| Formula | Symmetry | Case | Theory | Remark | Result |
|---|---|---|---|---|---|
| Nb<sub>2</sub>PtTe<sub>6</sub> | C2/m | - | r2SCAN+rVV10 | - | unscreened plasma energy of free electrons 2.07 eV; least unscreened plasma energy over polarisations 0.69 eV; lowest plasmon 18.11 eV; sunlight absorbed by an opaque piece 57 %; daylight through a 10 nm film 32 %; width of hyperbolic range 0.10 eV |
| ZrZn<sub>11</sub>Al | C2/m | - | r2SCAN | - | plasma frequency 4.72 eV; rms Fermi velocity 7.18 ×10⁵ m/s; resistivity times mean free path 18.6 ×10⁻¹⁶ Ω m²; lowest plasma frequency 4.44 eV; highest plasma frequency 5.12 eV; resistivity times mean free path along best axis 15.6 ×10⁻¹⁶ Ω m² |
| La<sub>8</sub>CuAu<sub>2</sub> | C2/m | - | r2SCAN | - | bulk modulus 36 GPa |
| ordered Ga<sub>1.5</sub>Al<sub>0.5</sub>NP | P3m1 | lattice fixed to that of Ga<sub>3</sub>AlN<sub>2</sub>As<sub>2</sub> | PBEsol | - | lowest optical phonon at the zone centre (negative if imaginary) 67.63 cm⁻¹ |
| Sc2Mn3Si | P63/mmc | - | r2SCAN | - | mean Bader basin volume (Sc) 11.7 Å³; mean Bader basin volume (Mn) 17.2 Å³; mean Bader basin volume (Si) 21.5 Å³ |
| pyrochlore Dy<sub>2</sub>V<sub>2</sub>O<sub>7</sub> | - | - | r2SCAN+U and HSE06 | - | strongest infrared line 353 cm-1; strongest infrared line's intensity 5151 km/mol; total infrared intensity 19001 km/mol; highest polar longitudinal frequency 733 cm-1 |
| LaScTe<sub>3</sub> | Pnma | temperature: 600, bands: hse06, carriers: electrons, doping: 19 | r2SCAN's bands fitted to HSE06's (with spin-orbit coupling) | - | band gap of the bands used, in HSE06 with spin-orbit coupling 1.17 eV |
| ordered Ga<sub>0.5</sub>Al<sub>0.5</sub>P | P-4m2 | - | r2SCAN | - | field gradient Vzz (Ga) 0.016 ×10²¹ V/m²; field gradient's asymmetry (Ga) 0.00; quadrupole coupling size (Ga) 0.066 MHz; highest NQR line (Ga) 0.033 MHz; field gradient Vzz (Al) 0.00 ×10²¹ V/m²; field gradient Vzz (P) -2.26 ×10²¹ V/m² |
| glassy O<sub>63.64</sub>La<sub>18.18</sub>Hf<sub>18.18</sub> | - | H<sub>i</sub>, mean across sites | HSE06 | this method failed its lab check; a learned potential made the glass | transition level above valence band (+1/-1) 3.61 eV; transition level below conduction band (+1/-1) 1.72 eV |
| Mn<sub>2</sub>CoGe | F-43m | -3% biaxial strain parallel to (001), zero out-of-plane strain | PBEsol | without LO-TO splitting | highest zone-center phonon frequency 305 cm-1 |
| Ti<sub>2</sub>Pt<sub>2</sub>GaSb | I-42d | holes | r2SCAN + SOC | The undoped crystal's own electrons and holes change the coefficient by 10 μV/K or more up to 10¹⁸ per cm³ at 600 K and up to 10¹⁹ at 900 K, and the second set's often at heavier doping and lower temperature too. Those values hang on the gap, and on giving electrons and holes the same relaxation time. HSE06 gives these bands a gap of 1.34 eV | highest power factor over relaxation time (300 K) 11 ×10¹⁰ W/(m K² s); highest power factor over relaxation time (600 K) 23 ×10¹⁰ W/(m K² s); highest power factor over relaxation time (900 K) 28 ×10¹⁰ W/(m K² s) |
| TaVO<sub>4</sub> | C2/m | at a temperature of 600 K | r2SCAN+U | - | frequency below which heat is carried in 100 nm grains (50%) 90 cm-1; frequency below which heat is carried in 100 nm grains (90%) 329 cm-1 |
| BaBiAlS4 | P21/m | holes | HSE06 + SOC | - | highest power factor over relaxation time (300 K) 21 ×10¹⁰ W/(m K² s); highest power factor over relaxation time (900 K) 42 ×10¹⁰ W/(m K² s) |
| UCoAl4 | P-62m | - | r2SCAN | - | states at the Fermi level 0.53 per eV per atom |
| Cd<sub>2</sub>GeSe<sub>4</sub> | I-4 | - | HSE06 | - | calculated least direct gap 1.91 eV; calculated band gap with spin-orbit coupling 1.78 eV; calculated least direct gap with spin-orbit coupling 1.78 eV |
| Sc<sub>3</sub>Pd<sub>5</sub>Zn | P6<sub>3</sub>/mcm | - | r2SCAN | - | electrons per atom (filled shells, Sc 3d) 1.7; band centre from the Fermi level (filled shells, Sc 3d) -2.74 eV; electrons per atom (filled shells, Pd 4d) 9.3; band centre from the Fermi level (filled shells, Pd 4d) -3.46 eV; electrons per atom (filled shells, Zn 3d) 10; band centre from the Fermi level (filled shells, Zn 3d) -7.34 eV |
| Hf3Ti3CoTe2 | P-62m | - | r2SCAN | - | interband ε2 (0.5 eV) 31; interband ε2 (0.75 eV) 41; interband ε2 (1 eV) 35; interband ε2 (1.25 eV) 40; interband ε2 (1.5 eV) 32; interband ε2 (2 eV) 20 |
| Hf<sub>5</sub>FePd<sub>14</sub> | P4/m | - | r2SCAN | - | net magnetic moment 0.00 μB/atom |
| Ta<sub>6</sub>Mo<sub>5</sub>Ir | Immm | - | r2SCAN | - | mean Bader charge (Ta) 0.76 e; mean Bader charge (Mo) -0.52 e; mean Bader charge (Ir) -1.94 e |
| InAl<sub>2</sub>Sb<sub>3</sub> | Cc | - | r2SCAN+rVV10 and r2SCAN | signs depend on the cell's orientation | piezoelectric stress coefficient (e11) 0.06 C/m²; piezoelectric stress coefficient (e12) -0.07 C/m²; piezoelectric stress coefficient (e13) 0.01 C/m²; piezoelectric stress coefficient (e15) 0.05 C/m²; piezoelectric stress coefficient (e24) 0.04 C/m²; piezoelectric stress coefficient (e26) -0.06 C/m² |
| interface of InAs<sub>1−x</sub>P<sub>x</sub> (x = 0.4375) with Cd<sub>0.5625</sub>Mg<sub>0.4375</sub>S<sub>0.0625</sub>Se<sub>0.9375</sub> (substrate: InP(110)) | - | - | HSE06 + SOC | this method failed a lab check: barrier for electrons | electron barrier from the first layer into the second 0.336 eV |
| ordered CdS<sub>0.2</sub>Se<sub>0.2</sub>Te<sub>0.6</sub> | R3m | +4.5% isotropic strain within the (0001) plane | HSE06 | - | lattice constant a 4.686 Å; lattice constant c 53.18 Å; density 5.201 g/cm³; mean distance to the nearest neighbour 2.739 Å; shortest distance from Te to its first shell of neighbours 2.835 Å; longest distance from Te to its first shell of neighbours 2.857 Å |
| Sc3SiC | P4/mbm | - | r2SCAN | - | electrons per atom (filled shells, Sc 3d) 1.8; band centre from the Fermi level (filled shells, Sc 3d) -2.59 eV; electrons per atom (filled shells, Si 3p) 3.4; band centre from the Fermi level (filled shells, Si 3p) -2.70 eV; electrons per atom (filled shells, C 2p) 3.5; band centre from the Fermi level (filled shells, C 2p) -3.04 eV |
| Y<sub>3</sub>ZnSn<sub>3</sub> | C2/m | - | r2SCAN | - | magnetisation 0.031 T; spin polarisation at Fermi level 2 % |